First-principles data

When Fe2BP3O12 in P63/m is calculated with r2SCAN+U, the m*_DOS (electrons) is 28 mₑ, the effective conduction band density of states (300 K) is 3.8e+21 cm⁻³, the energy offset of the next same-spin conduction band is 0.00 eV, the effective mass of a hole (m*h) is 13 mₑ, the density-of-states mass md* for holes is 20 mₑ and the effective DOS Nv (T = 300 K) is 2.2e+21 cm⁻³.